At the r2SCAN meta-GGA level, LaSiF$_7$ (P2$_1$/m) shows a V/N of 13.4 A^3/atom.
According to r2SCAN meta-GGA, ZnAu$_4$ (I4/m) has a V/N of 16.9 A^3/atom.
At the r2SCAN+rVV10 level, Sn$_2$CaN$_2$ (R$\bar{3}$m) shows a V/N of 18.3 A^3/atom.
According to r2SCAN+U, Ag3Mn4ZrO12 (Im-3) has a V/N of 10.3 A^3/atom.
According to r2SCAN meta-GGA, Ti2TaPt (P42/mmc) has a V/N of 16.3 A^3/atom.
At the r2SCAN meta-GGA level, SnIn$_3$AgAu (Pmm2) (at 3 GPa) shows a V/N of 23.2 A^3/atom.
At the rVV10 level, TiZrHf$_2$S$_4$Se$_4$ (C2/m) shows a V/N of 23.6 A^3/atom.
At the DFT (PBEsol) level, Ag$_2$FePd$_3$ (P4/mmm) (remark: doubtful: it relaxed to a cell whose proportions differ from the given one's by over 8%) shows a V/N of 14.8 A^3/atom.